First-principles data

- AgMg2O6W (space group P1), at 600 kelvin: r2SCAN meta-GGA phonon frequency below which 50% of the heat is carried for a grain size of 100 nm 61 1/cm, phonon frequency below which 90% of the heat is carried for a grain size of 100 nm 231 1/cm
- ZnMnIn4S8 (space group Cm), at 600 K: r²SCAN+rVV10 phonon frequency below which 50% of the heat is carried for a grain size of 100 nm 50 1/cm, phonon frequency below which 90% of the heat is carried for a grain size of 100 nm 94 1/cm
- B5F3O7Sr (space group Cmc21), at 600 kelvin: r2SCAN meta-GGA phonon frequency below which 90% of the heat is carried for a grain size of 100 nm 728 1/cm
- cubic pyrochlore Ge2O7Y2, at 300 kelvin: r2SCAN meta-GGA phonon frequency below which 50% of the heat is carried for a grain size of 100 nm 105 1/cm, phonon frequency below which 90% of the heat is carried for a grain size of 100 nm 331 1/cm
- O5S2Tb2Ti2 (space group I4/mmm), at 300 kelvin: r2SCAN meta-GGA phonon frequency below which 50% of the heat is carried for a grain size of 100 nm 95 1/cm, phonon frequency below which 90% of the heat is carried for a grain size of 100 nm 353 1/cm
- double perovskite NdO6SbSr2, at 600 kelvin: r2SCAN meta-GGA phonon frequency below which 50% of the heat is carried for a grain size of 100 nm 61 1/cm, phonon frequency below which 90% of the heat is carried for a grain size of 100 nm 339 1/cm
- GdLi3Sb2 (space group P-3m1), at 600 kelvin: r2SCAN meta-GGA phonon frequency below which 50% of the heat is carried for a grain size of 100 nm 52 1/cm, phonon frequency below which 90% of the heat is carried for a grain size of 100 nm 90 1/cm
- CuHfMnSe4 (space group Imma), at 300 kelvin: r2SCAN meta-GGA phonon frequency below which 50% of the heat is carried for a grain size of 100 nm 39 1/cm, phonon frequency below which 90% of the heat is carried for a grain size of 100 nm 103 1/cm
- AsBa2NZn (space group P21/m), at 300 kelvin: r²SCAN+rVV10 phonon frequency below which 50% of the heat is carried for a grain size of 100 nm 53 1/cm, phonon frequency below which 90% of the heat is carried for a grain size of 100 nm 136 1/cm
- Ba2BiO6Yb (space group R-3), at 300 kelvin: r2SCAN meta-GGA phonon frequency below which 50% of the heat is carried for a grain size of 100 nm 101 1/cm, phonon frequency below which 90% of the heat is carried for a grain size of 100 nm 251 1/cm
- HfS3Sn (space group Pnma), at 300 kelvin: r²SCAN+rVV10 phonon frequency below which 50% of the heat is carried for a grain size of 100 nm 60 1/cm, phonon frequency below which 90% of the heat is carried for a grain size of 100 nm 123 1/cm
- Al2GeTe (space group I-42d), at 300 kelvin: r²SCAN+rVV10 phonon frequency below which 50% of the heat is carried for a grain size of 100 nm 66 1/cm, phonon frequency below which 90% of the heat is carried for a grain size of 100 nm 114 1/cm
- MgS4ScY (space group Imma), at 600 kelvin: r2SCAN meta-GGA phonon frequency below which 50% of the heat is carried for a grain size of 100 nm 62 1/cm, phonon frequency below which 90% of the heat is carried for a grain size of 100 nm 208 1/cm
- BiLuO3 (space group R3c), at 300 kelvin: r2SCAN meta-GGA phonon frequency below which 50% of the heat is carried for a grain size of 100 nm 49 1/cm, phonon frequency below which 90% of the heat is carried for a grain size of 100 nm 162 1/cm
- AsIn3Te3 (space group Cm), at 300 kelvin: r²SCAN+rVV10 phonon frequency below which 50% of the heat is carried for a grain size of 100 nm 39 1/cm, phonon frequency below which 90% of the heat is carried for a grain size of 100 nm 64 1/cm
- AgCoIrF6 (space group P-31c), at 300 K: r²SCAN+U phonon frequency below which 50% of the heat is carried for a grain size of 100 nm 45 1/cm, phonon frequency below which 90% of the heat is carried for a grain size of 100 nm 152 1/cm